Simulation summary

PBEsol+DMFT predicts that CrCo8 (I4/mmm) has an electronic specific-heat coefficient γ of 69.777 mJ/(mol K²). PBEsol+DMFT predicts that MgWRh2 (P4/mmm) has an electronic specific-heat coefficient γ of 6.236 mJ/(mol K²). PBEsol+DMFT gives NbCo2 (P63/mmc) (+1.6% biaxial strain in (0001), no Poisson relaxation) an electronic specific-heat coefficient γ of 17.952 mJ/(mol K²). Measurements on unstrained NbCo2 (MgCu2 type, Fd-3m) find a Sommerfeld coefficient of 18.9 mJ/(mol K²). PBEsol+DMFT gives HfNbPtS6 (P3m1) an electronic specific-heat coefficient γ of 7.452 mJ/(mol K²). PBEsol+DMFT predicts that Sc3CoAl3Ge2 (P-62m) ((10-10) in-plane biaxial strain of +1%) has an electronic specific-heat coefficient γ of 7.704 mJ/(mol K²). PBEsol+DMFT gives PdAuCuSn (P-1) an electronic specific-heat coefficient γ of 3.400 mJ/(mol K²). PBEsol+DMFT gives VFe5S8 (Pm) an electronic specific-heat coefficient γ of 36.06 mJ/(mol K²). PBEsol+DMFT gives Li4Co3IrTe8 (R-3m) an electronic specific-heat coefficient γ of 14.32 mJ/(mol K²).